DFT results

skutterudite cobalt triphosphide; r²SCAN + spin-orbit coupling (remark: The undoped crystal's own electrons and holes change the coefficient by 10 μV/K or more up to 10¹⁹ per cm³ at 300 K, up to 10¹⁹ at 600 K and up to 10²⁰ at 900 K, and the second set's often at heavier doping and lower temperature too. Those values hang on the overlap, and on giving electrons and holes the same relaxation time. r2SCAN can close a real gap. HSE06 gives these bands a gap of 0.17 eV); intrinsic carrier concentration at 300 K 1.6e+19 cm^-3; intrinsic carrier concentration at 600 K 3.8e+19 cm^-3; intrinsic carrier concentration at 900 K 6.8e+19 cm^-3
monoclinic RbBiP2S6 (P21, no. 4); r²SCAN+rVV10; mean Bader effective charge QB of Rb 0.84 e; mean Bader effective charge QB of Bi 1.45 e; mean Bader effective charge QB of P 1.36 e; mean Bader effective charge QB of S -0.83 e
triclinic C8H16BaN4O9S2 (P-1, no. 2); r²SCAN+rVV10; main component Vzz of the EFG tensor at Ba -4.28 ×10²¹ V/m²; barium electric field gradient (EFG) asymmetry parameter 0.75; Ba quadrupolar coupling constant CQ (absolute value) 24.4 MHz; position of the highest-frequency peak in the barium NQR spectrum 13.3 MHz
Na2SrMnV2O8 (P21/c); r²SCAN+U; mean Bader effective charge QB of Na 0.89 e; mean Bader effective charge QB of Sr 1.67 e; mean Bader effective charge QB of Mn 1.61 e; mean Bader effective charge QB of V 2.24 e; mean Bader effective charge QB of O -1.19 e
Mg2BeCdS4 (R3m), In substituting for Cd (site 1 of 2), 1 in 6; DFT (r2SCAN); computed largest Eg near the Fermi energy 1.641 eV; computed highest occupied to lowest unoccupied eigenvalue gap 0.283 eV
orthorhombic MnAlSn (Pnma, no. 62), -0.8% (001) biaxial strain; hybrid DFT (HSE06) (remark: without LO-TO splitting); ω_max(Γ) 390 cm⁻¹
rhombohedral Hf2VFe3 (R-3m, no. 166), (10-11) surface, top layer Hf, then Fe and, on the other side, top layer VFe2, then Hf; DFT (r2SCAN); averaged surface energy E_surf 2.57 J/m2; average of the principal surface stresses (mean of both faces, tension positive) 1.3 N/m
monoclinic Rb2Nb3Cl9 (C2/m, no. 12); DFT (r2SCAN); net spin moment 0.00 Bohr magnetons per atom
TlEuBr3 (Cmcm); r²SCAN+rVV10; number of electrons in occupied 4p states per Br atom 5.4; occupied Br 4p band center relative to the valence band maximum -4.55 eV
Pt2InSn2 (P63/mmc); DFT (r2SCAN); cell volume per atom 21.5 A^3/atom
rhombohedral Ga3AlNAs3 (R3m, no. 160); DFT (r2SCAN); mean density of states in a window of roughly ±0.2 eV centred on EF 0.066 states/eV per atom
o-zirconium ruthenium phosphide; DFT (r2SCAN); Ru quadrupolar coupling constant CQ (absolute value) 46.5 MHz; position of the highest-frequency peak in the ruthenium NQR spectrum 13.9 MHz; main component Vzz of the EFG tensor at P 0.77 ×10²¹ V/m²; phosphorus electric field gradient (EFG) asymmetry parameter 0.49